Calculated properties

r²SCAN+U+rVV10 run on LiNiCl4 (space group P-1) finished: effective electron mass at 16° to the b* axis = 1.3 mₑ, conduction-band effective mass at 6° from [10−1] = 3.2 mₑ, conduction-band effective mass at 30° from [101] = 23 mₑ